{"formula": "Si2GeSn", "sg": "Cm, no. 8", "xc": "MACE-MPA-0 (machine-learned potential)", "volume of the conventional unit cell [Å³]": 588.8, "number of atoms in the cell": 24, "volume per atom [Å³]": 24.54}
{"formula": "Hf2Te3SCl4", "sg": "Cm", "xc": "rev-vdW-DF2", "volume of the conventional unit cell [Å³]": 532.4, "number of formula units Z": 2}
{"formula": "BaNiS2", "sg": "Cmcm", "xc": "r2SCAN", "volume of the conventional unit cell (Z = 4) [Å³]": 383.7}
{"formula": "AlPS4", "sg": "P222, no. 16", "xc": "LDA", "volume of the conventional unit cell (Z = 2) [Å³]": 276.7}
{"formula": "Se3Cl2", "sg": "P21/c, no. 14", "xc": "LDA", "volume of the conventional unit cell (Z = 4) [Å³]": 470.0}
{"formula": "MnPtSb", "sg": "F-43m", "xc": "PET-OMat-S (machine-learned potential)", "volume of the conventional unit cell [Å³]": 241.7, "number of atoms in the cell": 12}
{"formula": "Si2MoWO10", "sg": "P-1, no. 2", "xc": "r2SCAN+D3(BJ)", "volume of the conventional unit cell [Å³]": 172.0, "number of formula units Z": 1, "volume per atom [Å³]": 12.28}
{"formula": "Nb5Ir4Pt", "sg": "P4/mmm, no. 123", "xc": "r2SCAN", "volume of the conventional unit cell [Å³]": 159.1, "number of formula units Z": 1}